CsKNaAlH6 [F-43m]; r²SCAN; volume of the conventional unit cell (40 atoms): 579.5 Å³; volume per atom: 14.49 Å³
wurtzite GaP [P63mc]; PET-MAD-S 1.6+D3(BJ) (machine-learned potential); unit cell volume: 79.76 Å³; number of formula units Z: 2
KMg3CdP3 [Pmm2]; r²SCAN; unit cell volume (Z = 1): 191.1 Å³
ZnMnTeO$_{6}$ [P$\bar{3}$1c, No. 163]; r²SCAN+U; volume of the unit cell: 193.0 Å³; number of formula units Z: 2
MgCdSe2 [R-3m]; LDA; conventional cell volume (hexagonal axes, 12 atoms): 253.8 Å³; volume per atom: 21.15 Å³
La10Re2Br15 [P-1]; r²SCAN+rVV10; unit-cell volume (Z = 1): 958.8 Å³
ZrZnGaAl [I4/mmm, No. 139]; r²SCAN; unit cell volume (16 atoms): 271.7 Å³
CuZr2Sb3 [P-4m2]; HSE06; conventional cell volume (Z = 1): 131.6 Å³